DFT-PBEsol gives Th2SbAs [R-3m] a cell volume V (hexagonal axes) of 343.8 Å³ and a number of formula units Z of 3.
DFT (r2SCAN) predicts that orthorhombic La2(CN2)NCl [Cmmm] has a cell volume V (28 atoms) of 511.0 Å³.
rVV10 gives rhombohedral Sc2CCl2 [R-3m] (remark: doubtful: it relaxed to a cell whose proportions differ from the given one's by over 8%) a cell volume V (hexagonal axes, 15 atoms) of 273.3 Å³.
DFT (r2SCAN) gives rhombohedral Rb3K3TeS2Se3 [R3] a cell volume V (hexagonal axes) of 1341 Å³, a number of formula units Z of 3 and a volume per atom of 37.24 Å³.
DFT-PBE predicts that cubic LaZn [Pm-3m] has a cell volume V (2 atoms) of 53.19 Å³.
DFT (r2SCAN) gives trigonal SrRuTeO6 [P312] a cell volume V of 127.5 Å³ and a number of formula units Z of 1.
rigid-ion Morse (force field) predicts that rhombohedral ferric oxide (Fe2O3) [R-3c] has a cell volume V (hexagonal axes) of 285.1 Å³, a number of atoms in the cell of 30 and a volume per atom of 9.504 Å³.
BEEF-vdW predicts that cubic thorium monosulfide (ThS) [Fm-3m] has a cell volume V (Z = 4) of 188.6 Å³ and a volume per atom of 23.57 Å³.
DFT-PBEsol gives MgScTe2I [P2/m] a cell volume V of 142.4 Å³ and a number of atoms in the cell of 5.
DFT (r2SCAN) predicts that Tl3MnFeSe4 [P1] has a cell volume V of 267.8 Å³, a number of formula units Z of 1 and a volume per atom of 29.75 Å³.
HSE06+D3 predicts that monoclinic CaSCl [C2/m] has a cell volume V (12 atoms) of 281.9 Å³.
r2SCAN+rVV10 gives rhombohedral Li3ZnGa6 [R-3m] a cell volume V (hexagonal axes) of 1026 Å³ and a number of atoms in the cell of 60.
PET-OMat-S (machine-learned potential) gives tetragonal WMnPd4 [P4/mmm] (remark: not the ground state) a cell volume V (6 atoms) of 91.10 Å³ and a volume per atom of 15.18 Å³.
HSE06+D3 predicts that In2Al2STe3 [P3m1] has a cell volume V (8 atoms) of 252.9 Å³.
LAK predicts that matlockite (PbFCl) [P4/nmm] has a cell volume V of 124.8 Å³, a number of formula units Z of 2 and a volume per atom of 20.79 Å³.
DFT-PBEsol predicts that cubic V6FeAu [Pm-3] has a cell volume V of 103.8 Å³ and a number of formula units Z of 1.
DFT-PBE gives rocksalt titanium nitride [Fm-3m] a cell volume V (8 atoms) of 76.65 Å³ and a volume per atom of 9.582 Å³.
r2SCAN+D4 gives triclinic phosphorus trichloride (PCl3) [P-1] a cell volume V (8 atoms) of 225.8 Å³ and a volume per atom of 28.23 Å³.
DFT (r2SCAN) gives Sr2GeO3 [Pbcn] a cell volume V of 803.0 Å³ and a number of atoms in the cell of 48.
DFT (r2SCAN) gives trigonal Ca4O3 [P-3m1] a cell volume V (Z = 11) of 1301 Å³ and a volume per atom of 16.90 Å³.
AM05 gives tetragonal Ba2Al7Ge [P-4m2] a cell volume V of 229.0 Å³ and a number of atoms in the cell of 10.
r2SCAN+SOC predicts that SrMgPd2Cd [I-4m2] has a cell volume V of 223.4 Å³ and a number of atoms in the cell of 10.
DFT (r2SCAN) gives trigonal DyYO2(CN2) [P3m1] a cell volume V of 97.16 Å³, a number of formula units Z of 1 and a volume per atom of 13.88 Å³.
r2SCAN+U gives hexagonal Zn6FeRhO9 [P63/mmc] a cell volume V of 391.0 Å³ and a number of formula units Z of 2.